* SnSeS (P21/m): r2SCAN+rVV10 calculated density 5.13 g/cm³, formation energy ΔEcp relative to the most competing phases 6 meV/atom, cohesive energy (E_coh) 3.56 eV per atom
* SnPb3BaS5 (R3m): HSE06 calculated direct band gap 1.11 eV
* Zr2HfN3 (I4/mmm): optB88-vdW cell volume per atom 12.0 Å³ per atom
* Mn2CuNaS3 (Fmmm): PBE maximum local magnetic moment 3.29 Bohr magnetons, magnetisation μ0M 0.00 T, E(lowest non-FM order) − E(FM) -532 meV per magnetic atom
* ReMoS2Te2 (Imm2), (110) surface, 15.3 Å film: PBE work function φ 4.63 eV
* cubic barium fluoride: optB86b-vdW calculated density 4.93 g/cm³ [experiment: density = 4.89 g/cm³ (undoped)]
* trigonal dititanium carbide (R-3m): PBEsol phonon contribution to the resistivity at T = 300 K along the best-conducting axis 20.18 μΩ cm, resistivity anisotropy ρ_max/ρ_min 1.92, resistivity due to phonon scattering at 77 K, calculated with Ziman's formula 1.80 μΩ cm, temperature coefficient of the phonon-limited resistivity at 300 K 0.44 % per K, Drude relaxation time at 300 K 15.1 fs, PBEsol plasma energy 3.67 eV
* ZrVFe4Sn2 (P4/mmm): LDA ΔHf -0.14 eV per atom
* α-zirconium nitride iodide, sheet, 1 layer: LDA cleavage energy 0.22 J m-2
* LiBO2 (P21/c): r2SCAN calculated density 2.23 g/cm³, formation energy ΔEcp relative to the most competing phases 6 meV/atom [experiment: density = 2.18 g/cm³]
* tetragonal barium peroxide (I4/mmm), at 7.5 GPa: PBE+D3(BJ) hole eff. mass (directional harmonic avg.) 2.767 m_e
* InAg3Tl2Te4 (Pmc21): HSE06 calculated direct band gap 0.60 eV